## ordered LaPd₂Sn₁.₅Si₀.₅ (space group P4̄m2, No. 115)
DFT-r2SCAN results
Poisson's ratio (μ): 0.39
mass density: 8.31 g/cc
bulk modulus of elasticity: 105 GPa
vl: 4.07 km s⁻¹